Simulation summary

Crystal  Space group  Functional  Remark  Total magnetization per formula unit [μB]
KAgReCl6  P312  PBEsol  another spin order may be lower  3.00
trigonal CoF2  P-31m  r²SCAN+U  -  1.00
tetragonal MoTe4Ti4  I4/m  PBEsol  -  0.00
orthorhombic BaOTeZn  Cmcm  HSE06  -  0.00
rhombohedral BBe3Ni2  R-3m  r2SCAN  -  0.00
orthorhombic Gd2Hf4O11  C222  r2SCAN  -  0.00
tetragonal Br2Cl4K2Mn  I4/mmm  vdW-DF2  another spin order may be lower  3.00
triclinic C16Nb8Ti7Y  P-1  PBEsol  -  0.00
tetragonal FeNi5  P4/mmm  HSEsol  another spin order may be lower  7.00
orthorhombic CdFe2Sc6  Immm  r2SCAN  -  1.22
hexagonal Be3SiZr2  P63/mmc  PBE  -  0.00
Sc6Ni8Ru8Si7  Fm-3m  r2SCAN  -  0.00
monoclinic Cu2O3Ru  P21/m  r2SCAN  the magnetic order is undecided  1.00
Fe5Mn3  Cmmm  PBE  doubtful  12.78
orthorhombic AsGa3Ge11TeZr8  Amm2  r2SCAN  -  0.00
orthorhombic Mn2Se4Y  Cmcm  r2SCAN  -  9.00